{"formula": "Ti6GeTe2", "sg": "No. 189", "xc": "r2SCAN", "unit cell volume (Z = 1) [Å³]": 161.7}
{"formula": "ZrHf2B4", "sg": "No. 71", "xc": "r2SCAN", "conventional cell volume (Z = 2) [Å³]": 164.8, "volume per atom [Å³]": 11.77}
{"formula": "TaNi2Si", "sg": "No. 194", "xc": "r2SCAN", "unit cell volume (Z = 6) [Å³]": 297.4}
{"formula": "Pb2Pd2Sr", "sg": "No. 139", "xc": "r2SCAN", "volume of the unit cell (Z = 2) [Å³]": 259.3}